In2NAs [P3m1], -3% biaxial strain in the (10-10) plane by DFT-PBEsol (remark: doubtful) -> electron-phonon coupling constant λ 0.278, electrons' mean free path at 300 K 10.29 nm
V3B4 [Immm], on the lattice of Ti3B4 by DFT-r2SCAN -> electron-phonon coupling constant λ 0.375, electrons' mean free path at 300 K 5.118 nm
TaTiW2 [Fm-3m] by DFT-PBEsol -> electron-phonon coupling constant λ 0.668, electrons' mean free path at 300 K 4.951 nm
HfTi3C2N2 [Pmmm] by DFT-r2SCAN -> electron-phonon coupling constant λ 0.464, electrons' mean free path at 300 K 6.527 nm